DFT results

LiAlSeS [Cc]; r²SCAN; E above hull 5 meV atom⁻¹; cohesive energy 4.03 eV atom⁻¹; mass density 2.81 g/cm^3
triclinic C9H9BrCuN5 [P-1, #2]; r2SCAN+rVV10; E above hull 279 meV atom⁻¹; cohesive energy 4.77 eV atom⁻¹; mass density 2.10 g/cm^3
triclinic Au2InSbSe4 [P1, #1], at 300 K; r2SCAN+rVV10; frequency at which the normalised accumulated lattice thermal conductivity for 100 nm crystallites reaches 50% 19 cm-1; frequency at which the normalised accumulated lattice thermal conductivity for 100 nm crystallites reaches 90% 68 cm-1
triclinic Gd2Ge2O7 [P1, #1]; r2SCAN and HSE06; longitudinal piezoelectric e constant maximised over direction 0.87 C m⁻²; maximum d_33 over all directions 13.6 pC/N; largest shear piezoelectric strain coefficient 29.8 pC/N; absolute value of the hydrostatic piezoelectric charge coefficient 0.8 pC/N; maximum longitudinal piezoelectric voltage coefficient g_33* 81.2 mV m/N; maximum thickness-mode electromechanical coupling coefficient k_t² 2.8 %
hexagonal Mg2IrSb [P63/mmc, #194]; r²SCAN; elastic shear modulus 42.9 GPa; Young's modulus of elasticity 113 GPa; Poisson's coefficient ν 0.32; mass density 7.92 g/cm^3; bulk modulus under hydrostatic loading 102 GPa; universal anisotropy index (5G_V/G_R + K_V/K_R − 6) 1.3
orthorhombic YCo2GaC [Cmcm, #63]; r²SCAN; log-log slope of magnetic moment versus volume 7.44; bulk modulus under hydrostatic loading 140 GPa
orthorhombic Sc6Ni2Pd [Immm, #71]; r²SCAN; ε_2^inter(3 eV) 11; ε_2^inter(5 eV) 6.3
Ba2AgF8 [Immm]; HSE06; calculated energy band gap 3.0 eV
orthorhombic LaCeGeSi [Amm2, #38]; r²SCAN; μ_0M 0.14 T; spin polarisation P(E_F) -2 %
rhombohedral LiSr3TaO6 [R-3c, #167], conduction electrons; r2SCAN + SOC; S at carrier concentration 1e+18 cm⁻³ and T = 300 K -630 μV/K; S at carrier concentration 1e+19 cm⁻³ and T = 300 K -432 μV/K; S at carrier concentration 1e+20 cm⁻³ and T = 300 K -242 μV/K; S at carrier concentration 1e+21 cm⁻³ and T = 300 K -89 μV/K
Ti4O7 [P1]; r2SCAN+U; mean Ti on-site force constant 292 N/m; mean O on-site force constant 194 N/m
LiCeSi2 [Pnma]; r²SCAN; shortest Si–Si bond length 2.38 Å; minimum lithium–silicon bond distance d_min 2.61 Å; minimum cerium–silicon bond distance d_min 3.09 Å
Hf2SnNbO8 [Cmm2]; r²SCAN; mass density 7.801 g/cm^3; average nearest-neighbor distance ⟨d_NN⟩ 2.053 Å; unit-cell edge length a 6.795 Å; b 6.833 Å; c 6.388 Å; avg. NN distance at the Nb site (6 neighbors) 2.045 Å
PdH contact to AlGaAs2 (001); r2SCAN with HSE06 band edges (remark: this method failed its lab check); Φ_Bn 0.98 eV; Φ_Bp 0.76 eV
rhombohedral ZrH2Te [R3m, #160]; r²SCAN; density-of-states mass of conduction electrons 1.3 m_0; conduction band effective density of states N_c at 300 K 3.5e+19 cm⁻³; energy of the next conduction band above the lowest one 0.98 eV; effective mass (holes) 0.30 m_0; DOS effective mass m*_DOS (holes) 1.3 m_0; valence band effective density of states N_v at 300 K 3.8e+19 cm⁻³
monoclinic InSbS [C2/m, #12], conduction electrons; HSE06 + SOC; S at carrier concentration 1e+18 cm⁻³ and T = 600 K -444 μV/K; S at carrier concentration 1e+19 cm⁻³ and T = 600 K -252 μV/K; S at carrier concentration 1e+20 cm⁻³ and T = 600 K -104 μV/K
hexagonal Ho2RhSi3 [P63/mmc, #194]; r²SCAN; Ho 5d electron count per atom (filled states) 2.2; normalized first moment of the occupied Ho 5d projected density of states about E_F -2.80 eV; Rh 4d electron count per atom (filled states) 8.4; normalized first moment of the occupied Rh 4d projected density of states about E_F -2.83 eV; Si 3p electron count per atom (filled states) 2.9; normalized first moment of the occupied Si 3p projected density of states about E_F -3.58 eV
tetragonal CdSn4Te5(100) surface [I4/m, #87], 14.8 Å film; r²SCAN (remark: doubtful: it includes the strain energy of another functional's geometry); surface energy per unit area 0.3 J/m^2
orthorhombic BaCu3O4 [Cmmm, #65], +3% biaxial strain in the (010) plane; HSE06 (remark: doubtful); calculated energy band gap 2.6 eV
hexagonal Sc4AlN2S [P-6m2, #187]; r²SCAN; average interband ε₂ between 800 and 2500 nm 15
tetragonal SmVO4 [I41/amd, #141], conduction electrons; r2SCAN + SOC; maximum S²σ/τ at 300 K 4.4 ×10¹⁰ W/(m K² s); maximum S²σ/τ at 600 K 12 ×10¹⁰ W/(m K² s); maximum S²σ/τ at 900 K 19 ×10¹⁰ W/(m K² s)
orthorhombic CoWTeO6 [P21212, #18]; r2SCAN+U+rVV10; max. atomic-sphere spin moment m_s 2.62 μ_B; mean spin-splitting energy over the uppermost 1 eV of the occupied bands 0.026 eV; average spin splitting in the lowest 1 eV of unoccupied states 0.032 eV; E(best non-AM order) − E(best AM order) 0.0 meV per magnetic atom
BaBSe3 [P21/c]; r2SCAN+rVV10; electric field gradient (EFG) V_zz at barium nuclei 5.33 ×10²¹ V/m²; asymmetry parameter of the electric field gradient at Ba 0.35; Ba quadrupolar coupling magnitude 30.4 MHz; highest NQR transition frequency for Ba 15.5 MHz; electric field gradient (EFG) V_zz at boron nuclei 2.18 ×10²¹ V/m²; asymmetry parameter of the electric field gradient at B 0.49
orthorhombic CsNiPu2S4 [Cmcm, #63]; r²SCAN; calculated E_g^SOC 0.00 eV
triclinic C10H12I2N2 [P-1, #2]; r2SCAN + SOC; energy separation of the spin-split valence bands 0.00 meV; linear-in-k valence-band spin-splitting parameter 0.00 eV Å; magnitude of the conduction-band spin splitting 0.00 meV; conduction-band spin-splitting coefficient α 0.00 eV Å
rhombohedral In6MoO12 [R-3, #148]; MS1; effective mass of electrons 0.27 m_0
orthorhombic Rb2NaLiTe2 [Ibam, #72]; r2SCAN+rVV10; effective mass of holes in the a direction 1.0 m_0; hole effective mass along the c axis 1.1 m_0; effective hole mass parallel to b 22 m_0
tetragonal Li8N2Se [I41md, #109], carbon at the nitrogen position; HSE06; (3+/2+) thermodynamic transition level above the valence band edge 0.81 eV; (3+/2+) thermodynamic transition level below the conduction band edge 2.19 eV; (2+/0) thermodynamic transition level above the valence band edge 1.31 eV; (2+/0) thermodynamic transition level below the conduction band edge 1.69 eV; (0/-) thermodynamic transition level above the valence band edge 1.99 eV; (0/-) thermodynamic transition level below the conduction band edge 1.01 eV
orthorhombic EuPu2H8 [Immm, #71]; r²SCAN; ΔE_f -0.6 eV atom⁻¹
triclinic C18H12MnN2O4 [P-1, #2]; HSE06; calculated energy band gap 2.6 eV
tetragonal CuZn2GaTe4 [I-42m, #121], neutral missing copper atom, Cu-rich; r2SCAN+rVV10; formation energy without structural relaxation 0.55 eV
Mg6ZrO8 [Fm-3m]; r²SCAN; Mg-projected mean phonon frequency 311 cm-1; Zr-projected mean phonon frequency 253 cm-1; O-projected mean phonon frequency 429 cm-1